First-principles data

1. CeHf3O8 [P-1, triclinic]: DFT-r2SCAN hole effective mass at 8° from the b axis 2.1 m_0, m_h at 8° to the (100) plane normal 4.9 m_0, effective mass of holes at 8° to the ab-plane normal 12 m_0
2. Li3CrV2O6 [C2/m, monoclinic]: r²SCAN+U+rVV10 computed minimum vertical gap between the valence and conduction bands 1.32 eV
3. Cu2CdSiSeTe3 [Cm, monoclinic], -3% uniaxial strain along [100], other dimensions held: PET-MAD-S 1.6 (machine-learned potential) lowest ω_opt(Γ) (< 0 if imaginary) 40.38 1/cm
4. ordered AuIn0.5Al0.5Te2(102) slab [I-4, tetragonal], outermost layer Au2InAlTe3, subsurface Te, from the bulk band edges: DFT-HSE06 surface electron affinity (EA) 4.63 eV
5. NiAs-type IrSn [P63/mmc, hexagonal], +1% biaxial strain in the (11-20) plane: SOGGA lowest ω_opt(Γ) (< 0 if imaginary) 107.0 1/cm
6. CuNiCr2O8 [C2/m, monoclinic]: r²SCAN+U Néel transition temperature 23 K, magnetic ordering temperature in the mean-field approximation 72 K, paramagnetic Curie temperature θ_p -43 K, magnon bandwidth 36 meV, maximum spin wave speed c_max 5.7 km s⁻¹, velocity of the slowest spin waves 1.2 km s⁻¹
7. MoPdPt14 [P4/mmm, tetragonal]: DFT-r2SCAN CIE L* 90, CIE a* 0.00, b* value 2, chroma in the CIE L*a*b* colour space 2
8. BiNbO4 [P-1], holes: r²SCAN + spin-orbit coupling S (300 K, doping 1e+18 cm⁻³) 602 uV/K, S (300 K, doping 1e+19 cm⁻³) 404 uV/K, S (300 K, doping 1e+20 cm⁻³) 207 uV/K, S (300 K, doping 1e+21 cm⁻³) 41 uV/K
9. CrHfVO6 [P42nm, tetragonal]: r²SCAN+U (remark: has imaginary modes) phonon ω_min (imaginary modes negative) -40 1/cm, phonon cut-off frequency ν_max 804 1/cm
10. Mg2Pd4Pt3 [C2/m, monoclinic]: DFT-r2SCAN optical dielectric constant (real part, 633 nm) -7.9, Im(ε) at 633 nm 26
11. BaAgP [P213, cubic]: r²SCAN + spin-orbit coupling energy separation of the spin-split valence bands 12 meV, conduction-band spin splitting 38 meV, SOC-induced spin-splitting parameter α (conduction band) 0.71 eV Å
12. Tl2TmNpSe4 [P2/m, monoclinic]: r²SCAN+rVV10 shifted to the HSE06 gap (remark: 4f levels left out) computed optical absorption onset relative to E_g 0.01 eV, optical absorption coefficient for vertical transitions at a wavelength of 589 nm 2.6 per μm, limiting efficiency of a 0.5-micrometre-thick solar cell based on the direct absorption spectrum 26.1 %
13. beta-ZrNI, at 300 K: r²SCAN+rVV10 v_median of heat carriers along the axis of largest κ 2.2 km s⁻¹, median lifetime of heat-carrying phonons along the direction of highest thermal conductivity 21 ps
14. K3Ce2ThSe6 [C2/m, monoclinic]: r²SCAN+rVV10 average K Bader charge 0.79 e, average Ce Bader charge 1.73 e, average Th Bader charge 2.18 e, average Se Bader charge -1.34 e
15. Sr6NiPd [P-31c]: DFT-r2SCAN principal EFG component V_zz at the Sr site -5.62 ×10²¹ V/m², absolute value of the nuclear quadrupole coupling constant of strontium 41.5 MHz, highest zero-field quadrupole resonance frequency of the Sr nuclei 6.89 MHz
16. ordered Mg0.5Cd0.5Se [P-4m2, tetragonal]: r²SCAN+rVV10 conduction-band effective mass 0.18 m_0